| Crystal | Symmetry | System | Method | Formation energy of interstitial H⁺ at the valence band maximum (HSE06, relative to H2 gas) [eV] |
|---|---|---|---|---|
| Hg3CdSe4 | Pmn21 | interstitial H | the study of a defect in HSE06 (with r²SCAN's lattice and size correction) | 0.46 |